According to r²SCAN, HfAgNiCu (space group Pmmm, orthorhombic) has a density of states within about 0.2 eV of the Fermi level of 0.564 states/eV per atom and a mean Fermi velocity of 4.783 10⁵ m/s. At the r2SCAN+rVV10 level, I-42m Cu2WS4(001) on Cmc21 SrBi2Ta2O9(100) shows a work of separation of 0.31 J/m², a shortest distance across of 3.00 Å and an interface dipole of -0.72 eV.